Calculated properties

Crystal & Space group & Method & in-plane electron mass [m₀] & DOS effective mass m$_d$* of the conduction band [m₀] & Effective conduction band density of states (300 K) [cm^-3] & Energy distance from the lowest conduction band to the next [eV] & Hole effective mass m$_p$* [m₀] & Effective mass of holes within the layers [m₀] \\
\hline
LiAlP$_2$S$_6$ & C2/c, monoclinic & r2SCAN+rVV10 & 0.71 & 3.0 & 1.3e+20 & 0.00 & 2.3 & 2.2 \\